## Dy2NiSb4 in P-4m2
r²SCAN+rVV10, quasi-harmonic to first order, at constant pressure, with the electrons' part, if any results
Cp(300 K) from r2SCAN: 173.6 J/(mol K)

## Ta6Cu8Be15 in Fm-3m
r²SCAN, quasi-harmonic to first order, at constant pressure, with the electrons' part, if any results
Cp(300 K) from r2SCAN: 580 J/(mol K)

## BCrO3 in R-3c
r²SCAN, quasi-harmonic to first order, at constant pressure, with the electrons' part, if any results
Cp(300 K) from r2SCAN: 74.0 J/(mol K)

## NaO8Ta3 in P21/c
r²SCAN, quasi-harmonic to first order, at constant pressure, with the electrons' part, if any results
Cp(300 K) from r2SCAN: 227 J/(mol K)